First-principles data

[r2SCAN] Ca3Ir2Ga3 (Pnma): energy above hull (E_hull) = 0.0 meV atom⁻¹, atomisation energy per atom = 4.32 eV per atom, electronic density of states at the Fermi level N(EF) = 0.45 per eV per atom, band-structure Sommerfeld coefficient γ_band = 8.56 mJ/(mol K²), crystallographic density Dx = 6.82 g/cm^3, formation enthalpy with spin-orbit coupling = -0.689 eV per atom
[PBEsol+DMFT] NbSeS (C2/m): Sommerfeld parameter γ = 4.911 mJ/(mol K²)
[r2SCAN] Eu2BN2Br (R-3m): S_vib(50 K) = 29.4 J/(mol K), S_vib(100 K) = 73.8 J/(mol K), S_vib(200 K) = 138.6 J/(mol K), S_vib(298 K) = 184.2 J/(mol K), S_vib(600 K) = 274.2 J/(mol K), S_vib(1000 K) = 345.6 J/(mol K)
[r2SCAN] Sc2Re3Al (P63/mmc): energy above hull (E_hull) = 0.0 meV atom⁻¹, atomisation energy per atom = 6.15 eV per atom, electronic density of states at the Fermi level N(EF) = 0.62 per eV per atom, band-structure Sommerfeld coefficient γ_band = 8.76 mJ/(mol K²), crystallographic density Dx = 10.97 g/cm^3, formation enthalpy with spin-orbit coupling = -0.433 eV per atom
[r2SCAN] Ce2(CN2)N2 (P-3m1): molar heat capacity at constant volume at 50 K = 21.7 J/(mol K), molar heat capacity at constant volume at 100 K = 62.3 J/(mol K), molar heat capacity at constant volume at 200 K = 107.8 J/(mol K), molar heat capacity at constant volume at 298 K = 129.5 J/(mol K), molar heat capacity at constant volume at 600 K = 154.7 J/(mol K), molar heat capacity at constant volume at 1000 K = 165.2 J/(mol K)
[r2SCAN+rVV10] ZnBeTe2 (Pmc21): molar heat capacity at constant volume at 50 K = 32.8 J/(mol K), molar heat capacity at constant volume at 100 K = 58.8 J/(mol K), molar heat capacity at constant volume at 200 K = 81.2 J/(mol K), molar heat capacity at constant volume at 298 K = 90.0 J/(mol K), molar heat capacity at constant volume at 600 K = 96.8 J/(mol K), molar heat capacity at constant volume at 1000 K = 98.8 J/(mol K)
[r2SCAN] ordered PtGa0.5Al1.5 (Pmc21): energy above hull (E_hull) = 124 meV atom⁻¹, atomisation energy per atom = 4.94 eV per atom, electronic density of states at the Fermi level N(EF) = 0.31 per eV per atom, band-structure Sommerfeld coefficient γ_band = 2.16 mJ/(mol K²), crystallographic density Dx = 9.62 g/cm^3, formation enthalpy with spin-orbit coupling = -0.766 eV per atom
[r2SCAN] SrZnGe3 (I4mm): energy above hull (E_hull) = 92 meV atom⁻¹, atomisation energy per atom = 3.27 eV per atom, electronic density of states at the Fermi level N(EF) = 0.31 per eV per atom, band-structure Sommerfeld coefficient γ_band = 3.60 mJ/(mol K²), crystallographic density Dx = 5.75 g/cm^3
[r2SCAN] Ni3Pt3Sn2 (Pmmm): energy above hull (E_hull) = 53 meV atom⁻¹, atomisation energy per atom = 4.99 eV per atom, electronic density of states at the Fermi level N(EF) = 0.33 per eV per atom, band-structure Sommerfeld coefficient γ_band = 6.24 mJ/(mol K²), crystallographic density Dx = 14.23 g/cm^3, formation enthalpy with spin-orbit coupling = -0.277 eV per atom
[PBEsol+DMFT] LaCo2GeSb (P4/nmm): Sommerfeld parameter γ = 17.300 mJ/(mol K²)
[PBEsol+DMFT] Co3Ni2 (R-3m): Sommerfeld parameter γ = 70.15 mJ/(mol K²)
[PBEsol+DMFT] WRhPt (Imm2): Sommerfeld parameter γ = 4.077 mJ/(mol K²)
[r2SCAN] YZr2Al2 (P4/mbm): energy above hull (E_hull) = 81 meV atom⁻¹, atomisation energy per atom = 4.91 eV per atom, electronic density of states at the Fermi level N(EF) = 0.81 per eV per atom, band-structure Sommerfeld coefficient γ_band = 9.50 mJ/(mol K²), crystallographic density Dx = 4.91 g/cm^3
[r2SCAN+rVV10] a-Ge17Se48Te35 (remark: a learned potential made the glass): phonon entropy at 300 K = 5.38 k_B per atom, zero-point energy (ZPE) = 23.6 meV atom⁻¹
[r2SCAN] Nb8Co2PdSb4 (I-42m): energy above hull (E_hull) = 63 meV atom⁻¹, atomisation energy per atom = 5.32 eV per atom, electronic density of states at the Fermi level N(EF) = 0.72 per eV per atom, band-structure Sommerfeld coefficient γ_band = 25.5 mJ/(mol K²), crystallographic density Dx = 8.86 g/cm^3, formation enthalpy with spin-orbit coupling = -0.309 eV per atom
[r2SCAN+rVV10] MgB (R-3m): molar heat capacity at constant volume at 50 K = 2.0 J/(mol K), molar heat capacity at constant volume at 100 K = 11.2 J/(mol K), molar heat capacity at constant volume at 200 K = 26.4 J/(mol K), molar heat capacity at constant volume at 298 K = 35.2 J/(mol K), molar heat capacity at constant volume at 600 K = 45.2 J/(mol K), molar heat capacity at constant volume at 1000 K = 48.0 J/(mol K)
[PBEsol+DMFT] CoTeS (Pmn21) (remark: doubtful: the result may owe much to the strain of another method's geometry): Sommerfeld parameter γ = 18.108 mJ/(mol K²)
[r2SCAN] La2Zn2Sn3 (Cmcm): energy above hull (E_hull) = 66 meV atom⁻¹, atomisation energy per atom = 3.54 eV per atom, electronic density of states at the Fermi level N(EF) = 0.22 per eV per atom, band-structure Sommerfeld coefficient γ_band = 3.71 mJ/(mol K²), crystallographic density Dx = 6.98 g/cm^3, formation enthalpy with spin-orbit coupling = -0.602 eV per atom
[r2SCAN] Ca4SiAs (P4/mmm): energy above hull (E_hull) = 15 meV atom⁻¹, atomisation energy per atom = 3.49 eV per atom, electronic density of states at the Fermi level N(EF) = 0.42 per eV per atom, band-structure Sommerfeld coefficient γ_band = 6.00 mJ/(mol K²), crystallographic density Dx = 2.49 g/cm^3
[r2SCAN] ScPd2Cu (P4/mmm): lowest optical phonon frequency at Γ (imaginary shown as negative) = 139.0 cm^-1, mean linear expansion coefficient α at 300 K = 12.18 ppm/°C, Grüneisen parameter at 300 K = 2.091, CP(T = 300 K) = 97.36 J/(mol K), S at 298.15 K = 134.00 J/(mol K)
[PBEsol+DMFT] Sc4CoAu2Ga (R-3m): Sommerfeld parameter γ = 14.304 mJ/(mol K²)
[r2SCAN] Ca2Pt8Si (Amm2): energy above hull (E_hull) = 32 meV atom⁻¹, atomisation energy per atom = 5.71 eV per atom, electronic density of states at the Fermi level N(EF) = 0.43 per eV per atom, band-structure Sommerfeld coefficient γ_band = 11.2 mJ/(mol K²), crystallographic density Dx = 13.88 g/cm^3, formation enthalpy with spin-orbit coupling = -0.743 eV per atom
[r2SCAN] Ru3ZrSi2 (P-3m1): mean linear expansion coefficient α at 300 K = 8.086 ppm/°C, Grüneisen parameter at 300 K = 2.232, CP(T = 300 K) = 137.76 J/(mol K), S at 298.15 K = 157.74 J/(mol K)
[r2SCAN] Y2PdIn8 (P4/mmm): energy above hull (E_hull) = 2 meV atom⁻¹, atomisation energy per atom = 3.39 eV per atom, electronic density of states at the Fermi level N(EF) = 0.38 per eV per atom, band-structure Sommerfeld coefficient γ_band = 9.8 mJ/(mol K²), crystallographic density Dx = 7.63 g/cm^3
[PBEsol+DMFT] Ti3Ag (Pm-3n): Sommerfeld parameter γ = 13.272 mJ/(mol K²)
[r2SCAN] HfV2Pd9 (I4/mmm): energy above hull (E_hull) = 24 meV atom⁻¹, atomisation energy per atom = 4.84 eV per atom, electronic density of states at the Fermi level N(EF) = 0.35 per eV per atom, band-structure Sommerfeld coefficient γ_band = 10.0 mJ/(mol K²), crystallographic density Dx = 11.4 g/cm^3, formation enthalpy with spin-orbit coupling = -0.453 eV per atom
[PBEsol+DMFT] ZrCoSi(1 0 0) surface (P4/nmm), 5.6 Å thick layer: Sommerfeld parameter γ = 5.703 mJ/(mol K²)
[r2SCAN] Mg2CoRhSb2 (Ibam): energy above hull (E_hull) = 55 meV atom⁻¹, atomisation energy per atom = 3.52 eV per atom, electronic density of states at the Fermi level N(EF) = 0.38 per eV per atom, band-structure Sommerfeld coefficient γ_band = 5.40 mJ/(mol K²), crystallographic density Dx = 6.64 g/cm^3, formation enthalpy with spin-orbit coupling = -0.407 eV per atom
[r2SCAN] TiTaB4 (Immm): energy above hull (E_hull) = 4 meV atom⁻¹, atomisation energy per atom = 7.17 eV per atom, electronic density of states at the Fermi level N(EF) = 0.23 per eV per atom, band-structure Sommerfeld coefficient γ_band = 3.24 mJ/(mol K²), crystallographic density Dx = 8.54 g/cm^3, formation enthalpy with spin-orbit coupling = -0.935 eV per atom
[r2SCAN] tetragonal KN3: S_vib(50 K) = 10.8 J/(mol K), S_vib(100 K) = 36.4 J/(mol K), S_vib(200 K) = 76.0 J/(mol K), S_vib(298 K) = 103.2 J/(mol K), S_vib(600 K) = 158.0 J/(mol K), S_vib(1000 K) = 203.2 J/(mol K) [observed: standard entropy = 85.98 J/(mol K) (tetragonal F5_2 type, 298 K)]
[r2SCAN] Sr2Ir2Ga (C2/c): energy above hull (E_hull) = 7 meV atom⁻¹, atomisation energy per atom = 4.64 eV per atom, electronic density of states at the Fermi level N(EF) = 0.47 per eV per atom, band-structure Sommerfeld coefficient γ_band = 5.50 mJ/(mol K²), crystallographic density Dx = 9.08 g/cm^3, formation enthalpy with spin-orbit coupling = -0.480 eV per atom
[r2SCAN, quasi-harmonic to first order, at constant pressure, with the electrons' part, if any] Sc2Ti2O7 (C2/m): r2SCAN isobaric heat capacity at 300 K = 205 J/(mol K)